Negative charge carriers (e⁻) in MgIn$_{2}$GeN$_{4}$ [I-42m] was studied in HSE06 + spin-orbit coupling, where its thermopower at 900 K for a doping level of 1e+18 cm⁻³ equals -414 uV/K, its thermopower at 900 K for a doping level of 1e+19 cm⁻³ equals -223 uV/K and its thermopower at 900 K for a doping level of 1e+20 cm⁻³ equals -80 uV/K. Na2Ca3CeSe6 [C2/m, #12] was studied in r2SCAN+rVV10, where its heat of formation equals -1.99 eV atom⁻¹. Li2PbGeS3Se [Cm] (-1% biaxial strain in the (010) plane) was studied in DFT (r2SCAN), where its strain energy equals 0.996 meV per atom and its direction-averaged in-plane stress σ$_{ip}$ (positive for tension) equals -0.743 GPa. Within r2SCAN+rVV10, glassy InGaMgO$_{x}$ (In:Ga:Mg = 58:24:18) (remark: a learned potential made the glass) is found to have a minimum thermal conductivity κ$_{min}$ at 300 K from the Cahill model of 0.98 W/(m K), a high-temperature minimum thermal conductivity (Cahill model) of 1.1 W/(m K), a longitudinal sound speed c$_{L}$ of 5.38 km/s and a shear wave velocity of 2.73 km/s. Within r2SCAN + spin-orbit coupling, valence-band holes in Pb$_{2}$ZrTiO$_{6}$ (lead zirconate titanate 50/50) [P4mm] is found to have a thermopower at 900 K for a doping level of 1e+18 cm⁻³ of 648 uV/K, a thermopower at 900 K for a doping level of 1e+19 cm⁻³ of 450 uV/K, a thermopower at 900 K for a doping level of 1e+20 cm⁻³ of 258 uV/K and a thermopower at 900 K for a doping level of 1e+21 cm⁻³ of 107 uV/K. La$_{2}$Ir$_{2}$Au [P2/m] was studied in DFT (r2SCAN), where its electronic density of states near the Fermi level (within about 0.4 eV) equals 0.580 states/eV per atom, its G$_{VRH}$ equals 20.43 GPa, its isotropic Young's modulus in the Voigt–Reuss–Hill (VRH) scheme equals 57.24 GPa, its Poisson's ratio from the Hill-averaged bulk and shear moduli equals 0.401, its aggregate compressional wave velocity V$_{P}$ equals 3.199 km/s and its transverse wave speed c$_{T}$ in a polycrystalline solid equals 1.299 km/s. Within r2SCAN with HSE06 band edges, a missing Ga atom ($\mathrm{V_{Ga}}$) in GaAl$_{3}$As$_{4}$ [P-43m] is found to have a ZPL energy for hole capture by the -2 charge state of 0.95 eV, a Franck–Condon relaxation energy on hole trapping by the -2 charge state of 0.15 eV, a mean phonon energy ħω for hole capture at q = -2 of 22 meV, a lower bound on the Huang–Rhys factor S for hole capture in charge state -2 of 6.8, a classical NMP hole-capture barrier (initial charge state -2) of 1.09 eV and a luminescence peak if a centre of charge -2 captures a hole radiatively of 0.81 eV. Within DFT (r2SCAN), Ca$_{2}$Rh$_{3}$IrP$_{4}$ [P-4m2] is found to have a ⟨V$_{Bader}$⟩(Ca) of 12.4 Å³, a ⟨V$_{Bader}$⟩(Rh) of 17.3 Å³, a ⟨V$_{Bader}$⟩(Ir) of 19.9 Å³ and a ⟨V$_{Bader}$⟩(P) of 15.9 Å³. Zn$_{4}$MnS$_{5}$ [P3m1] was studied in DFT (r2SCAN), where its mass per unit volume equals 3.97 g cm⁻³, its energy relative to competing phases equals 9 meV per atom and its cohesive energy (E$_{coh}$) equals 3.38 eV atom⁻¹. CsNO3 [P31] was studied in DFT (r2SCAN), where its vibrational free energy F$_{vib}$ at T = 50 K equals 85 meV per atom, its vibrational free energy F$_{vib}$ at T = 100 K equals 80 meV per atom, its vibrational free energy F$_{vib}$ at T = 200 K equals 60 meV per atom, its vibrational free energy F$_{vib}$ at T = 298 K equals 33 meV per atom, its vibrational free energy F$_{vib}$ at T = 600 K equals -82 meV per atom and its vibrational free energy F$_{vib}$ at T = 1000 K equals -286 meV per atom. Within DFT (r2SCAN), CaCuScTeSe$_{2}$ [Cmcm] is found to have a conduction-band density-of-states effective mass of 1.3 m_0, a N$_{C}$ (300 K) of 3.7e+19 per cm³, an energy separation to the next conduction band of 0.07 eV, a m$_{h}$ of 0.46 m_0, a m*$_{DOS}$,h of 1.5 m_0 and an effective valence band density of states (300 K) of 4.8e+19 per cm³. Within DFT (r2SCAN), HfTiAg [P4/nmm] is found to have a free-carrier plasma frequency of 2.81 eV, an rms Fermi velocity ⟨v_F²⟩^(1/2) of 3.37 ×10⁵ m/s, a ρλ of 21.9 ×10⁻¹⁶ Ω m², a smallest intraband plasma frequency of 2.72 eV, a maximum plasma frequency of 2.86 eV and a product of resistivity and electron mean free path along the most favourable axis of 20.2 ×10⁻¹⁶ Ω m².